r2SCAN meta-GGA gives Na3Tl3RuO8 (space group C2/m) an energy above the convex hull of 21 meV per atom, a cohesive energy of 3.77 eV/atom, an electronic density of states at the Fermi level N(E$_{F}$) of 0.06 per eV per atom, a γ$_{bare}$ of 2.2 mJ/(mol K²), a ρ of 7.20 g/cc and a ΔH$_{f}$ (incl. SOC) of -1.182 eV/atom.

r2SCAN meta-GGA gives Y$_{2}$Ni$_{3}$ (space group Fdd2, No. 43) an energy above the convex hull of 32 meV per atom, a cohesive energy of 4.78 eV/atom, an electronic density of states at the Fermi level N(E$_{F}$) of 0.65 per eV per atom, a γ$_{bare}$ of 7.65 mJ/(mol K²) and a ρ of 6.77 g/cc.

r2SCAN meta-GGA gives Sr3Ir4Ga2 (space group C2/m) an energy above the convex hull of 58 meV per atom, a cohesive energy of 4.87 eV/atom, an electronic density of states at the Fermi level N(E$_{F}$) of 0.40 per eV per atom, a γ$_{bare}$ of 8.46 mJ/(mol K²), a ρ of 9.51 g/cc and a ΔH$_{f}$ (incl. SOC) of -0.472 eV/atom.

r²SCAN+rVV10 gives amorphous As22Sb22Te32Se24 (remark: a learned potential made the glass) a lattice vibrational entropy at 300 K of 5.58 k_B per atom and a zero point energy E$_{ZP}$ of 20.9 meV per atom.

PBEsol+DMFT gives tetragonal SrCuO$_{2}$ (+2.25% shear, axes [110] and [001]) a Sommerfeld parameter γ of 2.808 mJ/(mol K²).

PET-OMAD-S (machine-learned potential) predicts that CsCl-type RuSi (space group Pm-3m) has an orientation-averaged linear thermal expansion coefficient α$_{L}$(300 K) of 9.677 10⁻⁶/K, a Grüneisen constant γ at 300 K of 2.419, an isobaric heat capacity at 300 K of 45.32 J/(mol K) and an absolute entropy at 298.15 K of 49.96 J/(mol K).

r2SCAN meta-GGA gives Ba$_{2}$Au$_{6}$GaAl (space group C2/m, No. 12) an energy above the convex hull of 47 meV per atom, a cohesive energy of 3.73 eV/atom, an electronic density of states at the Fermi level N(E$_{F}$) of 0.34 per eV per atom, a γ$_{bare}$ of 7.9 mJ/(mol K²), a ρ of 10.47 g/cc and a ΔH$_{f}$ (incl. SOC) of -0.622 eV/atom.

r2SCAN meta-GGA gives Mg3InN (space group Pm-3m) a min. optical phonon freq. at Γ (imag. as negative) of 154.4 cm-1, an orientation-averaged linear thermal expansion coefficient α$_{L}$(300 K) of 14.29 10⁻⁶/K, a Grüneisen constant γ at 300 K of 1.501, an isobaric heat capacity at 300 K of 112.90 J/(mol K) and an absolute entropy at 298.15 K of 130.95 J/(mol K).